Simulation summary

[r²SCAN] tetragonal tantalum tungsten silicide (TaWSi4) (P4/mmm), (110)-oriented surface: electron work function = 4.16 eV
[r²SCAN+rVV10+SOC] orthorhombic C1 Hf6 N5 (Cmmm), (010)-oriented surface, thickness t = 6.8 Å (remark: doubtful): density of states N(E) averaged over approximately E_F ± 0.2 eV = 0.215 states/eV per atom
[r²SCAN+rVV10] tetragonal barium gallium aluminum sulfide (BaGaAlS4) (P4/nbm), T/K = 600: median v_g of heat-carrying phonons along the direction of lowest κ = 1.6 km/s, median lifetime of heat-carrying phonons along the direction of lowest thermal conductivity = 8.2 ps
[rVV10] orthorhombic Ag1 C4 N4 Pt1 (Cmcm), at the lattice parameters of NiAgC4N4: density of states N(E) averaged over approximately E_F ± 0.4 eV = 0.278 states/eV per atom
[r²SCAN+D3] rhombohedral neodymium aluminum oxide (NdAlO3) (R-3c): formation energy from the elements = -3.64 eV atom⁻¹ [experimental value: formation enthalpy -1794.1 kJ/mol (perovskite, 298 K)]
[r²SCAN] Na3ReO5 (P3121): Pugh ratio (K/G) = 2.13, longitudinal elastic wave velocity (v_l) = 4.17 km/s, transverse wave speed c_T = 2.24 km/s, average sound velocity = 2.50 km/s, Debye temperature = 316 K, theoretical minimum κ_L = 0.86 W m-1 K-1
[r²SCAN+rVV10 with HSE06 band edges] rhombohedral magnesium aluminum selenide (MgAl2Se4) (R-3m), N substituting for Se (NSe), 6c site (0, 0, 0.12), most favorable growth conditions for this defect (remark: further charges may be stable): formation energy in the -1 charge state with the Fermi level at the valence band maximum = 2.55 eV
[r²SCAN+rVV10 with HSE06 band edges] LaOBr/ZrSeS van der Waals heterostructure: CBM of LaOBr relative to ZrSeS = 2.52 eV
[r²SCAN] BaAu2P4 (Fddd): electron effective mass m_e* along the b direction = 0.31 mₑ, effective electron mass in the a direction = 0.41 mₑ, electron effective mass along c = 0.60 mₑ
[r²SCAN+rVV10 with HSE06 band edges] Fm-3m Pd(111) on P63mc AlN(11-20) (remark: this method failed a lab check: a barrier's change between two metals on one substrate): electron Schottky barrier = 3.41 eV, hole Schottky barrier = 2.24 eV
[r²SCAN] Sc2ZnAl3 (P63/mmc): shortest Al–Al distance = 2.62 Å, d_NN(Zn–Al) = 2.65 Å, shortest Sc–Sc distance = 3.08 Å
[HSE06 with r²SCAN's spin-orbit shift] GeSe/SnSe2 van der Waals heterostructure (remark: unreliable, as it has next to no gap): computed bandgap of SnSe2 = 1.452 eV, computed bandgap of GeSe = 1.819 eV